Computed values

[PET-OMat-S (machine-learned potential)] PbCd4S5 [R3m, no. 160]: unit cell volume (hexagonal axes) = 836.9 Å³, number of atoms in the cell = 30
[r2SCAN] PtPd3Ge2Si2 [Pm]: unit cell volume = 124.6 Å³, number of atoms in the cell = 8
[GFN1-xTB (tight binding)] Si4CGe3 [Amm2, no. 38]: unit cell volume = 315.1 Å³, number of formula units Z = 2
[r2SCAN] MnBe5 [F-43m, no. 216]: volume of the conventional unit cell = 211.9 Å³, number of atoms in the cell = 24
[LDA] AlAuB4 [P6/mmm, no. 191]: conventional cell volume = 55.13 Å³, number of atoms in the cell = 6
[PBEsol] BeCuSb [R-3m, no. 166]: cell volume (hexagonal axes) = 290.2 Å³, number of formula units Z = 6
[PBE] Ga4AsP3 [Amm2, no. 38]: conventional cell volume = 344.7 Å³, number of formula units Z = 2, volume per atom = 21.54 Å³
[r2SCAN+U+rVV10] K2Mn2Br7 [P-1, no. 2]: volume of the unit cell = 358.3 Å³, number of atoms in the cell = 11
[PBE+D3(BJ)] ScGa2P2As [P-6m2, no. 187]: cell volume V = 145.5 Å³, number of formula units Z = 1, volume per atom = 24.24 Å³
[r2SCAN] Sc2As [P4/nmm, no. 129]: volume of the unit cell = 119.3 Å³, number of atoms in the cell = 6
[LDA] SrZn2As2 [P-3m1, no. 164]: unit cell volume (Z = 1) = 105.2 Å³, volume per atom = 21.05 Å³
[PET-OMat-S (machine-learned potential)] TaHfWMo [F-43m, no. 216]: volume of the unit cell (16 atoms) = 282.1 Å³
[r2SCAN+rVV10] Cr2Se3 [C2/m]: conventional cell volume = 408.0 Å³, number of formula units Z = 4, volume per atom = 20.40 Å³
[r2SCAN] Rh2Pd2SbAs [P4mm]: unit cell volume (6 atoms) = 99.54 Å³
[PBE+U] Cr7SbO12 [Cm, no. 8]: volume of the conventional unit cell = 428.0 Å³, number of formula units Z = 2
[PET-MAD-S 1.6 (machine-learned potential)] Mg2Ga6N [Fm-3m, no. 225]: conventional cell volume (Z = 4) = 630.1 Å³, volume per atom = 17.50 Å³
[LDA] MgNiAl2 [Cmcm, no. 63]: volume of the conventional unit cell (16 atoms) = 239.9 Å³
[PET-OMat-S (machine-learned potential)] MnP-type platinum silicide: conventional cell volume (Z = 4) = 122.5 Å³
[r2SCAN] GaRuNbO6 [P21, no. 4]: unit cell volume (Z = 8) = 774.7 Å³
[r2SCAN+rVV10] LuSi3O [P-3m1, no. 164]: unit-cell volume = 352.6 Å³, number of formula units Z = 4
[HISS] Ti3In [P4/mmm, no. 123]: volume of the unit cell = 71.40 Å³, number of formula units Z = 1
[PET-MAD-S 1.6 (machine-learned potential)] hexagonal chromium disilicide: conventional cell volume = 104.9 Å³, number of atoms in the cell = 9, volume per atom = 11.66 Å³
[HISS] HfSn3Zr4P2 [Fmmm, no. 69]: cell volume (40 atoms) = 965.6 Å³
[PBEsol+D3(BJ)] wurtzite ZnTe [P63mc]: volume of the unit cell = 111.4 Å³, number of atoms in the cell = 4
[SOGGA] Zr3ScV4Ge4 [I4mm]: unit-cell volume = 392.3 Å³, number of atoms in the cell = 24
[LDA] PbTiCl6 [R3, no. 146]: cell volume V (hexagonal axes) = 595.1 Å³, number of atoms in the cell = 24
[r2SCAN+rVV10] Hg2In2ZrCl6 [C2/m, no. 12]: conventional cell volume (22 atoms) = 639.1 Å³, volume per atom = 29.05 Å³
[vdW-DF-C09] InGa2P3 [R3, no. 146]: cell volume (hexagonal axes, Z = 6) = 806.8 Å³, volume per atom = 22.41 Å³
[PBEsol] Cd3Al5 [P2/m, no. 10]: volume of the conventional unit cell (8 atoms) = 148.8 Å³
[PBEsol+D3(BJ)-ATM] InSn [P4/mmm, no. 123]: unit cell volume = 50.00 Å³, number of atoms in the cell = 2
[PBEsol] Ir2Ni4Al2C [P4/mmm, no. 123]: cell volume (Z = 1) = 104.3 Å³
[r2SCAN+rVV10] Hf3Bi [Pm-3n, no. 223]: unit-cell volume = 176.3 Å³, number of atoms in the cell = 8, volume per atom = 22.04 Å³